## AlGeSc2 [P21/m]
r²SCAN results
dNN(Al–Ge): 2.55 angstrom
dNN(Sc–Ge): 2.81 angstrom

## potassium silicide (KSi) [I41/acd]
r²SCAN results
dNN(Si–Si): 2.41 angstrom
dNN(K–Si): 3.47 angstrom